## YCl3 (P63/m)
r2SCAN+rVV10 results
magnetic moment: 0.00 μB/atom

## Cu$_2$KRbH$_4$ (C2, monoclinic), temperature: 600, bands: hse06, doping: 21
Boltzmann transport with scattering in proportion to the density of states (r2SCAN's bands fitted to HSE06's, with spin-orbit coupling) results
Seebeck coefficient with 10²¹ electrons per cm³ at 600 K, with scattering in proportion to the density of states: -17 μV/K
Seebeck coefficient with 10²¹ holes per cm³ at 600 K, with scattering in proportion to the density of states: 113 μV/K

## SnFeF$_7$ (Cmc2$_1$, orthorhombic)
GGA-PBE results
formation energy: -2.25 eV/atom

## Rb2CoMnS4 (C2)
r²SCAN results
density: 3.22 g/cm³
energy above competing phases: -2 meV/atom
cohesive energy: 3.68 eV/atom